r2SCAN+U gives Rh2O3(II)-type Fe2O3 (Pbcn) (at 600 K) a third-order anharmonic force in classically sampled thermal configurations as a percent of the harmonic force of 21, a four-phonon percentage of the total scattering rate of heat-carrying phonons of 8 and an off-diagonal contribution to lattice thermal conductivity in percent of 22.
DFT (r2SCAN) predicts that the lanthanum aluminum germanide La2Al2Ge3 (C2/m) has a C46 of 0.1 GPa.
r2SCAN+rVV10 gives CsCrP2Se5S2 (C2) a Néel temperature of 6.5 K, a mean-field ordering temperature of 20 K, a θCW of -28 K, an energy width of the spin-wave spectrum of 4.1 meV and a largest spin-wave velocity of 3.1 km/s.
r2SCAN+rVV10 gives the strontium silver bismuth antimonide Sr2Ag2BiSb (P-6m2) a mean atoms-in-molecules (AIM) charge on Sr of 1.43 e, a mean atoms-in-molecules (AIM) charge on Ag of -0.39 e, a mean atoms-in-molecules (AIM) charge on Bi of -1.00 e and a mean atoms-in-molecules (AIM) charge on Sb of -1.08 e.
DFT (r2SCAN) gives the yttrium copper germanide YCuGe (P6_3mc) (remark: doubtful) a lowest Γ-point phonon frequency excluding acoustic modes (imaginary reported as negative) of 30.12 cm⁻¹.
hybrid DFT (HSE06) predicts that HoSI (Pmmn) (remark: 4f levels left out) has a theoretical energy gap of 3.5 eV.
BEEF-vdW predicts that a (10-11) film of Al (about 11 Å thick) has a vacuum work function of 4.3 eV.
DFT (r2SCAN) predicts that Nb2V2Pt intermetallic (Pm) (Pm ordering, 52% unlike pairs) has a calculated density of 10.35 g/cm^3, a ⟨dNN⟩ of 2.619 Å, a unit-cell edge length a of 5.229 Å, a b-axis lattice constant of 4.410 Å, a c-axis lattice parameter of 6.860 Å and a conventional unit-cell parameter β of 101.6 degrees.
r2SCAN+rVV10 gives the manganese scandium indium telluride MnScInTe3 (Cmcm) a me*[001] of 1.2 m0, a conduction-band effective mass along b of 1.8 m0 and an electron effective mass along [100] of 2.5 m0.
r2SCAN + SOC gives p-type transport in corundum-type Mg4Nb2O9 an absolute Seebeck coefficient S(T = 900 K) at doping level N = 1e+18 cm⁻³ of 840 μV/K, an absolute Seebeck coefficient S(T = 900 K) at doping level N = 1e+19 cm⁻³ of 641 μV/K, an absolute Seebeck coefficient S(T = 900 K) at doping level N = 1e+20 cm⁻³ of 443 μV/K and an absolute Seebeck coefficient S(T = 900 K) at doping level N = 1e+21 cm⁻³ of 244 μV/K.
DFT (r2SCAN) gives CuIn2AsS2 (I-4m2) (at 300 K) a 50% thermal conductivity accumulation frequency of 32 cm⁻¹ and a 90% thermal conductivity accumulation frequency of 65 cm⁻¹.
DFT (r2SCAN) predicts that the 99Ru Mössbauer spectrum of RbNaRuO3 (C2/c) has an isomeric shift of ruthenium referred to Ru metal of -0.23 mm/s, a Mössbauer quadrupole coupling of ruthenium of -2.31 mm/s, a Vzz(Ru) of -29.9 ×10²¹ V/m² and an EFG asymmetry (Ru) of 0.16.